DFT results

Crystal & Space group & Functional & Bulk elastic modulus [GPa] \\
\hline
Li$_2$LaScTe$_4$ & P2/m & GGA-PBEsol & 36 \\